First-principles data

With HSE06, we obtain for triclinic PbPt7(SO4)8 in P-1, #2 a conventional cell volume (48 atoms) of 747.4 Å³ and a volume per atom of 15.57 Å³. Calculations on rhombohedral cesium osmium fluoride (CsOsF6) in R-3m, #166 with PBEsol yield a unit cell volume (hexagonal axes) of 451.8 Å³ and a number of atoms in the cell of 24. Calculations on K3Ba5Cu10Te16 in P4mm with r²SCAN yield a unit cell volume (34 atoms) of 970.7 Å³. Calculations on Ba8BiCr7F40 in P1 with r2SCAN+U yield a volume of the conventional unit cell (Z = 1) of 800.8 Å³. With r2SCAN+rVV10, we obtain for Na2Mg2Hf6Tc5 in I4/mmm a volume of the conventional unit cell of 609.9 Å³ and a number of atoms in the cell of 30. Calculations on hexagonal barium indium nitride (Ba3InN3) in P63/m, #176 with r²SCAN yield a volume of the conventional unit cell of 337.6 Å³ and a number of atoms in the cell of 14. With r²SCAN, we obtain for monoclinic barium hafnium oxide (Ba2Hf3O8) in C2/m, #12 a cell volume of 423.0 Å³, a number of formula units Z of 2 and a volume per atom of 16.27 Å³. With PBE, we obtain for La2RuAlO6 in R-3 a unit cell volume (hexagonal axes) of 357.2 Å³ and a number of formula units Z of 3.